Simulation summary

Calculations on positive charge carriers (holes) in In<sub>2</sub>Te<sub>5</sub>(I) in Cc with r2SCAN with spin–orbit coupling (remark: The undoped crystal's own electrons and holes change the coefficient by 10 μV/K or more up to 10¹⁸ per cm³ at 900 K, and the second set's often at heavier doping and lower temperature too. Those values hang on the gap, and on giving electrons and holes the same relaxation time. r2SCAN usually makes a gap too narrow. HSE06 gives these bands a gap of 1.22 eV) yield a 600 K Seebeck coefficient when doped to 1e+18 carriers per cubic centimeter of 661 uV/K, a 600 K Seebeck coefficient when doped to 1e+19 carriers per cubic centimeter of 463 uV/K, a 600 K Seebeck coefficient when doped to 1e+20 carriers per cubic centimeter of 267 uV/K and a 600 K Seebeck coefficient when doped to 1e+21 carriers per cubic centimeter of 87 uV/K.